formula	space group	theory	result
SrAu2Al2	I4/mmm	WC	cell volume V (Z = 2) 212.6 Å³
Sc4Sr3O9	R3	r2SCAN	unit-cell volume (hexagonal axes) 656.6 Å³; number of atoms in the cell 48
Al2CuAsSe2	F222	r2SCAN	conventional cell volume (Z = 4) 528.4 Å³
ZnMgHg4SeTe5	Cm	HSE06	unit cell volume (Z = 2) 787.7 Å³
WRuO5	Amm2	PBEsol	unit cell volume 179.3 Å³; number of atoms in the cell 14
WNiZnO6	P42nm	r2SCAN+U	conventional cell volume 182.2 Å³; number of formula units Z 2
YCaNO	P4/mmm	TPSS	unit cell volume (Z = 1) 57.43 Å³; volume per atom 14.36 Å³
RhLaP	P63/mmc	vdW-DF3-opt2	cell volume V 122.5 Å³; number of atoms in the cell 6
Pd2CoCl6	P-31m	r2SCAN+U	conventional cell volume (Z = 1) 205.5 Å³
Zn4PdSr	P-6m2	PBEsol	volume of the unit cell 107.1 Å³; number of formula units Z 1
MoCu	P4/mmm	MACE-MPA-0 (machine-learned potential)	conventional cell volume (2 atoms) 27.79 Å³; volume per atom 13.90 Å³
AcCa2NaS4	P2/m	r2SCAN+rVV10	unit cell volume (Z = 1) 198.3 Å³; volume per atom 24.79 Å³